Ir3P2 in P-4m2 by r2SCAN+rVV10 -> energy of formation -0.35 eV/atom
double perovskite Ca2InOsO6 by r2SCAN -> energy of formation -2.25 eV/atom
LiCaH3 in Pm-3m by PBEsol -> energy of formation -0.54 eV/atom
Y4Ga3Sn in Pmm2 by r2SCAN -> energy of formation -0.81 eV/atom
Rb2LiAlCl6 in Fm-3m by r2SCAN+rVV10 -> energy of formation -2.15 eV/atom
La3Ag4In2 in C2/m by r2SCAN -> energy of formation -0.43 eV/atom
CsHBrI in Pm by PET-MAD-S 1.6 (machine-learned potential) -> energy of formation -1.13 eV/atom
Na2PaMoO6 in C2/m by r2SCAN -> energy of formation -2.67 eV/atom
CaYB4 in P6/mmm by optB88-vdW -> energy of formation -0.44 eV/atom
LiCu3TiS4 in P-43m by r2SCAN0 -> energy of formation -1.08 eV/atom
Mg2Zr in C2/m by r2SCAN -> energy of formation 0.01 eV/atom
Ce2RhIn8 in P4/mmm by r2SCAN -> energy of formation -0.57 eV/atom